Calculated properties

| formula | symmetry | method | result |
|---|---|---|---|
| monoclinic TaMo2O8 | #8 | r2SCAN+U | net magnetic moment 0.00 μB/formula unit |
| Pd2GeSi | Pmc21 | r2SCAN meta-GGA | magnetic moment 0.00 μB/formula unit |